Calculated properties

Calculations on Ca3N (P63/mcm) with r2SCAN+rVV10 yield a unit cell volume (8 atoms) of 233.0 Å³ and a volume per atom of 29.12 Å³.
With r2SCAN+D3(BJ)-ATM, we obtain for IrPt₂AgO₆ (R3) a unit cell volume (hexagonal axes, 30 atoms) of 350.5 Å³.
With r2SCAN meta-GGA, we obtain for LaYIrO₅ (C2/m) a unit cell volume of 920.3 Å³ and a number of atoms in the cell of 64.
With DFT-LDA, we obtain for BaCaZn₂Ag₂ (P-3m1) a volume of the unit cell of 138.5 Å³ and a number of formula units Z of 1.
Calculations on MgVO₃ (Pm-3m) with r2SCAN meta-GGA yield a cell volume V (5 atoms) of 51.79 Å³ and a volume per atom of 10.36 Å³.
Calculations on ZrTiGe2Se8 (Immm) with DFT (PBE) yield a unit cell volume of 592.5 Å³, a number of atoms in the cell of 24 and a volume per atom of 24.69 Å³.
Calculations on full-Heusler Fe₂HfSi with r2SCAN meta-GGA yield a cell volume V (Z = 4) of 200.6 Å³.
With vdW-DF3-opt2, we obtain for rock-salt silver bromide a unit-cell volume (Z = 4) of 189.4 Å³.
Calculations on MnFeCuGe₂ (Pmma) with r2SCAN meta-GGA yield a cell volume (Z = 2) of 138.9 Å³.
Calculations on YRuSi₂ (P2₁/m) with DFT (PBEsol) yield a cell volume V (8 atoms) of 138.6 Å³.
Calculations on CsGaTe2 (Ama2) with PET-MAD-S 1.6 (machine-learned potential) yield a unit cell volume of 749.1 Å³ and a number of formula units Z of 4.
With r2SCAN meta-GGA, we obtain for Sc₈Hf₂Zr (C2/m) a unit cell volume (Z = 2) of 531.5 Å³.
With DFT (PBEsol), we obtain for AgCu₃ (Pmmn) a cell volume (8 atoms) of 101.7 Å³.
With TPSS, we obtain for YV₂Al₄ (I4/mmm) a cell volume of 232.7 Å³ and a number of atoms in the cell of 14.
Calculations on C6Br6 (P21/c) with r2SCAN+D4 yield a conventional cell volume (24 atoms) of 527.3 Å³.
With r2SCAN meta-GGA, we obtain for Nb₃GaB₄ (Pmmm) a unit cell volume of 87.44 Å³, a number of atoms in the cell of 8 and a volume per atom of 10.93 Å³.